compound	symmetry	functional	remark	result
Bi2Mo2O9	P21/c	rVV10	-	volume of the unit cell 1581 Å³; number of formula units Z 8
Co3Ni3C	P-3m1	DFT-PBEsol	-	unit-cell volume 138.2 Å³; number of formula units Z 2
AuC4N3	Ima2	r2SCAN+D3(BJ)	doubtful: it relaxed to a cell whose proportions differ from the given one's by over 8%	conventional cell volume 475.2 Å³; number of formula units Z 4; volume per atom 14.85 Å³
Au2In5	C2/m	DFT-PBEsol	-	unit-cell volume (14 atoms) 325.8 Å³
PtCd$_{4}$	Im$\bar{3}$m	DFT (r2SCAN)	-	unit-cell volume (Z = 2) 241.5 Å³
CaMg$_{9}$O$_{10}$	Cmmm	DFT (r2SCAN)	-	conventional cell volume (Z = 2) 393.6 Å³
Y$_{6}$P$_{2}$Te$_{3}$Se	C2/m	r2SCAN+rVV10	-	volume of the unit cell (24 atoms) 621.6 Å³
GaAl$_{2}$P$_{3}$	Cc	DFT (r2SCAN)	-	conventional cell volume (Z = 4) 491.3 Å³; volume per atom 20.47 Å³